{"compound": "LaMgPt2P2", "space_group": "P-3m1", "method": "r²SCAN", "DOS at EF with SOC [per eV per atom]": 0.20, "spin-orbit-corrected cohesive energy E_coh [eV atom⁻¹]": 4.91}
{"compound": "monoclinic Pd3Pt2In4", "space_group": "C2/m", "method": "r²SCAN", "DOS at EF with SOC [per eV per atom]": 0.28}
{"compound": "tetragonal Nb4SiSb2", "space_group": "I4/mcm", "method": "r²SCAN", "DOS at EF with SOC [per eV per atom]": 0.60}
{"compound": "tetragonal UFe2Ge2", "space_group": "I4/mmm", "method": "r²SCAN", "DOS at EF with SOC [per eV per atom]": 0.69}
{"compound": "tetragonal PuAu2Si2", "space_group": "I4/mmm", "method": "r²SCAN", "DOS at EF with SOC [per eV per atom]": 0.66}
{"compound": "tetragonal Ta2NbCr", "space_group": "P4/mmm", "method": "r²SCAN", "DOS at EF with SOC [per eV per atom]": 1.12, "spin-orbit-corrected cohesive energy E_coh [eV atom⁻¹]": 6.14}
{"compound": "Au2AgSb", "space_group": "Pmc21", "method": "r²SCAN", "DOS at EF with SOC [per eV per atom]": 0.33}
{"compound": "tetragonal HfNb3Mn4", "space_group": "P4/mmm", "method": "r²SCAN", "DOS at EF with SOC [per eV per atom]": 0.50, "spin-orbit-corrected cohesive energy E_coh [eV atom⁻¹]": 4.74}
{"compound": "orthorhombic V6WCr", "space_group": "Cmmm", "method": "r²SCAN", "DOS at EF with SOC [per eV per atom]": 1.24, "spin-orbit-corrected cohesive energy E_coh [eV atom⁻¹]": 4.85}
{"compound": "trigonal WMo2Te2Se2S2", "space_group": "P3m1", "method": "r2SCAN+rVV10", "DOS at EF with SOC [per eV per atom]": 0.04}
{"compound": "tetragonal Ca2Cu4AuGe3", "space_group": "P-4m2", "method": "r²SCAN", "DOS at EF with SOC [per eV per atom]": 0.36}
{"compound": "Tl3PaPu2Se6", "space_group": "C2/m", "method": "r2SCAN+rVV10", "DOS at EF with SOC [per eV per atom]": 0.67}
{"compound": "rhombohedral Pd12Cu6Au", "space_group": "R-3", "method": "r²SCAN", "DOS at EF with SOC [per eV per atom]": 1.05}
{"compound": "orthorhombic CaLaNiAu", "space_group": "Amm2", "method": "r²SCAN", "DOS at EF with SOC [per eV per atom]": 0.71}
{"compound": "tetragonal KAmSe4", "space_group": "P4/nbm", "method": "r2SCAN+rVV10", "DOS at EF with SOC [per eV per atom]": 0.58}
{"compound": "Nb4ZnSnC2", "space_group": "P-6m2", "method": "r²SCAN", "DOS at EF with SOC [per eV per atom]": 0.51}